First-principles data

Formula  Symmetry  Theory  Result
Cs₂AgAuTe₂  Amm2  rev-vdW-DF2  unit cell volume (Z = 2) 452.6 Å³
TePI  P3m1  SCAN+rVV10  volume of the conventional unit cell (Z = 1) 88.89 Å³
Ba₂Cu₂FeO₆  C2/m  r²SCAN+U  volume of the conventional unit cell (Z = 2) 306.0 Å³
magnesium sulphide  P4₂/mnm  BEEF-vdW  unit cell volume (8 atoms) 193.1 Å³; volume per atom 24.13 Å³
Pd₂SiGe₅P₄  P1  DFT-HSE06  unit cell volume 219.1 Å³; number of formula units Z 1
La2PdGa8  P4/mmm  DFT-r2SCAN  unit cell volume (Z = 1) 226.6 Å³
Ca₂Zr₂Se₃Te₃  Amm2  DFT-PBE  conventional cell volume 658.1 Å³; number of atoms in the cell 20; volume per atom 32.91 Å³
BaAu₂Ga₂  I4/mmm  DFT-r2SCAN  unit cell volume 232.0 Å³; number of formula units Z 2; volume per atom 23.20 Å³
C26H17I2NO4  P-1  SevenNet-l3i5+D3(BJ) (machine-learned potential)  conventional cell volume (Z = 2) 1137 Å³
Zr₄NiSi₄  C2/m  PET-OMat-S (machine-learned potential)  cell volume V 302.9 Å³; number of atoms in the cell 18
PbWO₅  Amm2  DFT-PBEsol  cell volume 210.6 Å³; number of atoms in the cell 14
molybdenum diphosphide  Pa3̄  DFT-PBEsol  cell volume 206.6 Å³; number of atoms in the cell 12
NbTi  Cmmm  PET-OMat-S (machine-learned potential)  conventional cell volume (4 atoms) 70.74 Å³; volume per atom 17.68 Å³
Y₆Al₁₁GeN₁₈  P1  r²SCANh  unit cell volume 895.7 Å³; number of atoms in the cell 72
Sn3GeTe4  P3m1  vdW-DF3-opt2  unit cell volume (8 atoms) 270.0 Å³
rocksalt magnesium selenide  -  DFT-HSE06  unit cell volume 162.4 Å³; number of formula units Z 4